DFT results

| Compound | Symmetry | Method | Lowest zone-center optical phonon frequency (negative if imaginary) [cm⁻¹] |
|---|---|---|---|
| monoclinic Zn₃HgTeSe₃ | Pm | PET-MAD-S 1.6 (machine-learned potential) | 29.45 |